{"compound": "CuZn2GaTe4", "space_group": "I-42m", "method": "AMSET without the carriers' screening of phonons (r2SCAN's bands fitted to HSE06's, with spin-orbit coupling)", "μp at 600 K from AMSET [cm2/V·s]": 63, "AMSET power factor S²σ at optimal hole doping at 600 K [μW/(cm K²)]": 20.2, "S (AMSET, p = 10¹⁹ cm⁻³, T = 600 K) [μV K⁻¹]": 354, "maximum p-type thermoelectric figure of merit at 600 K (assumed κL)": 0.73, "AMSET hole mobility along the second-best axis at 600 K [cm2/V·s]": 61, "intrinsic hole–polar-phonon scattering rate at 600 K [per ps]": 54.9}
{"compound": "Zn2SeS", "space_group": "P-4m2, #115", "method": "AMSET without the carriers' screening of phonons (r2SCAN's bands fitted to HSE06's, with spin-orbit coupling)", "μp at 600 K from AMSET [cm2/V·s]": 12, "AMSET power factor S²σ at optimal hole doping at 600 K [μW/(cm K²)]": 12.0, "S (AMSET, p = 10¹⁹ cm⁻³, T = 600 K) [μV K⁻¹]": 416, "maximum p-type thermoelectric figure of merit at 600 K (assumed κL)": 0.44, "AMSET hole mobility along the second-best axis at 600 K [cm2/V·s]": 13, "intrinsic hole–polar-phonon scattering rate at 600 K [per ps]": 169.3}